| formula | symmetry | system | method | remark | result |
|---|---|---|---|---|---|
| ordered Hf0.125Zr0.75Ti0.125 | Amm2 | - | DFT-r2SCAN | - | unsigned quadrupole coupling constant (QCC) of Ti 9.14 MHz; highest Ti NQR frequency 1.96 MHz |
| Mg6MnSe8 | Fm-3m | - | DFT-r2SCAN | - | B/G 1.51; vl 5.04 km s⁻¹; transverse wave speed cT 2.99 km s⁻¹; mean sound speed 3.31 km s⁻¹; TD 355 K; amorphous limit of the lattice thermal conductivity 0.80 W/m·K |
| Ag2HgSiSe2Te2 | Pm | uniaxial ε_[001] = -3.6%, ε⊥ = 0 | DFT-HSE06 | - | calculated E_gap 0.64 eV |
| Mg3ZnN | Pm-3m | - | r2SCAN with the coupling to phonons | - | γ (r2SCAN, with SOC correction if any) 5.22 mJ/(mol K²) |
| MoFe2ZnN | P4/mmm | - | DFT-r2SCAN | - | electric field gradient (EFG) Vzz at molybdenum nuclei -12.5 ×10²¹ V/m²; quadrupole asymmetry parameter for molybdenum 0.00; unsigned quadrupole coupling constant (QCC) of Mo 6.64 MHz; highest Mo NQR frequency 1.99 MHz; electric field gradient (EFG) Vzz at iron nuclei 5.83 ×10²¹ V/m²; quadrupole asymmetry parameter for iron 0.50 |
| CsSrBi | P4/nmm | pressurized to 2 GPa | HSE06+BSE | - | median of the optical transition energies 3.249 eV |
| Ca2ScCu9 | C2/m | - | DFT-HSE06 | doubtful: it includes the strain energy of another functional's geometry | E_form -0.07 eV per atom |
| interface between Re (0001) and Sr-terminated SrSnO3 (010) | - | - | r2SCAN+rVV10 | - | metal–substrate distance 2.43 Å |
| BaTaAsO6 | P312 | - | DFT-r2SCAN | - | frequency of the most intense IR-active phonon 460 cm⁻¹; maximum IR mode intensity 3282 km/mol; sum of IR intensities 7429 km/mol; largest ωLO among the polar modes 705 cm⁻¹ |
| I-42d MgGeAs2(001) on F-43m CdS(100) | - | - | r2SCAN+rVV10 | - | reversible work per unit area to separate the interface into two free surfaces 2.09 J m-2; minimum film–substrate interatomic distance 2.36 Å |
| Mo2Ru5AlB2 | P4/mbm | - | DFT-r2SCAN | - | unsigned quadrupole coupling constant (QCC) of Al 1.24 MHz; highest Al NQR frequency 0.371 MHz; electric field gradient (EFG) Vzz at boron nuclei 0.21 ×10²¹ V/m²; quadrupole asymmetry parameter for boron 0.71; unsigned quadrupole coupling constant (QCC) of B 0.206 MHz; highest B NQR frequency 0.111 MHz |
| Li2(OH)At | Pnma | - | DFT-r2SCAN | - | average electron effective mass 0.35 m_0 |
| LiEuO2 | Pnma | - | DFT-r2SCAN | - | calculated E_gap 0.12 eV |
| C22H24N2O6 | P-1 | - | r2SCAN+rVV10 | - | 11 component of the elastic stiffness tensor in Voigt notation 26.8 GPa; 12 component of the elastic stiffness tensor in Voigt notation 10.8 GPa; 13 component of the elastic stiffness tensor in Voigt notation 4.1 GPa; 22 component of the elastic stiffness tensor in Voigt notation 22.2 GPa; 23 component of the elastic stiffness tensor in Voigt notation 8.7 GPa; 33 component of the elastic stiffness tensor in Voigt notation 55.2 GPa |
| Sr7Sn(BO3)6 | R-3 | evaluated at temperature T = 300 K | DFT-r2SCAN | - | median mean free path Λ of thermal energy carriers 9.9 nm; median speed of heat-carrying phonons 2.6 km s⁻¹; median relaxation time τ of the heat carriers 4.0 ps |
| cubic C (100) on top of SrMg2N2 (10-11) | - | - | r2SCAN+rVV10 with HSE06 band edges | - | VBO (C relative to SrMg2N2) -0.965 eV; CBO (C relative to SrMg2N2) 1.39 eV |